First-principles data

Q: What does GGA-PBEsol give for GaAl₅P₅As (Cm, #8)?
A: The cell volume (Z = 2) is 499.0 Å³ and the volume per atom is 20.79 Å³.